DFT results

Crystal & Space group & Method & Result \\
\hline
Ba4SiAs4 & P-43n & r2SCAN+rVV10 & vibrational entropy (50 K) 63.9 J/(mol K); vibrational entropy (100 K) 162.0 J/(mol K); vibrational entropy (200 K) 294.3 J/(mol K); vibrational entropy (298 K) 378.0 J/(mol K); vibrational entropy (600 K) 531.9 J/(mol K); vibrational entropy (1000 K) 645.3 J/(mol K) \\
NbWS5 & P2_1/m & PBEsol+DMFT & electronic heat capacity coefficient γ 2.569 mJ/(mol K²) \\
Ni5Au & Cmmm & PBEsol+DMFT & electronic heat capacity coefficient γ 120.12 mJ/(mol K²) \\
ScHfAl6 & P4/mmm & r2SCAN & energy above hull 6 meV/atom; cohesive energy 4.45 eV/atom; states at Fermi level 0.28 per eV per atom; unenhanced Sommerfeld coefficient 5.36 mJ/(mol K²); density 4.74 g/cm³; formation energy with spin-orbit coupling -0.453 eV/atom \\
Y2CoMnO6 & P21/c & r2SCAN+U & volume at 300 K 11.11 Å³/atom; density at 300 K 5.80 g/cm³; static bulk modulus 190 GPa; bulk modulus at 0 K 184 GPa; bulk modulus at 300 K 182 GPa; heat capacity at constant pressure at 300 K 197 J/(mol K) \\
AuOCl & R-3 & r2SCAN & vibrational entropy (50 K) 12.3 J/(mol K); vibrational entropy (100 K) 31.8 J/(mol K); vibrational entropy (200 K) 62.1 J/(mol K); vibrational entropy (298 K) 85.2 J/(mol K); vibrational entropy (600 K) 132.0 J/(mol K); vibrational entropy (1000 K) 169.2 J/(mol K) \\
TiVN & P4/nmm & r2SCAN, harmonic & ratio of the lowest phonon gap's upper edge to its lower (1 if there is no gap) by r2SCAN 1.38; zero-point energy by r2SCAN 67.2 meV per atom; vibrational entropy at 298 K by r2SCAN 50.4 J/(mol K) \\
Au2BiP2 & Cmcm & r2SCAN & energy above hull 0.0 meV/atom; cohesive energy 3.31 eV/atom; states at Fermi level 0.36 per eV per atom; unenhanced Sommerfeld coefficient 4.20 mJ/(mol K²); density 10.44 g/cm³; formation energy with spin-orbit coupling -0.143 eV/atom \\
GaRuF6 & R-3 & r2SCAN & vibrational entropy (50 K) 9.6 J/(mol K); vibrational entropy (100 K) 40.0 J/(mol K); vibrational entropy (200 K) 111.2 J/(mol K); vibrational entropy (298 K) 170.4 J/(mol K); vibrational entropy (600 K) 295.2 J/(mol K); vibrational entropy (1000 K) 393.6 J/(mol K) \\
LaCo3Si2 & P6/mmm & r2SCAN & energy above hull 73 meV/atom; cohesive energy 5.05 eV/atom; states at Fermi level 0.34 per eV per atom; unenhanced Sommerfeld coefficient 4.80 mJ/(mol K²); density 7.22 g/cm³ \\
BaFe4O7 & P6_3/m & r2SCAN+U & vibrational entropy (50 K) 17 J/(mol K); vibrational entropy (100 K) 62 J/(mol K); vibrational entropy (200 K) 162 J/(mol K); vibrational entropy (298 K) 246 J/(mol K); vibrational entropy (600 K) 428 J/(mol K); vibrational entropy (1000 K) 575 J/(mol K) \\
Lu3Sc4MgIr8 & Pm-3m & r2SCAN, harmonic & ratio of the lowest phonon gap's upper edge to its lower (1 if there is no gap) by r2SCAN 1.25; zero-point energy by r2SCAN 29.6 meV per atom; vibrational entropy at 298 K by r2SCAN 555 J/(mol K) \\